Calculated properties

NbFeSb(100) on a PbZrO3(001) substrate by r2SCAN+rVV10 with HSE06 band edges => valence band offset (NbFeSb relative to PbZrO3) 1.76 eV, conduction band offset (NbFeSb relative to PbZrO3) -0.518 eV
ordered LaNiGa0.5Al0.5 (#6) by r²SCAN => ħω_p 2.77 eV, RMS Fermi velocity 2.71 ×10⁵ m/s, resistivity–mean free path product (ρλ) 19.6 ×10⁻¹⁶ Ω m², lowest plasma frequency ωp 2.32 eV, max. plasma freq. 3.43 eV, ρ × λ (best axis) 12.7 ×10⁻¹⁶ Ω m²
L21 Ni2TaAl by r²SCAN => ε1 at 633 nm 12, ε2 at 633 nm 12
In2TeSe4 (#87) by r2SCAN+rVV10 shifted to the HSE06 gap => refractive index at 589 nm (E ⊥ c) 4.04, c-axis refractive index at 589 nm 2.97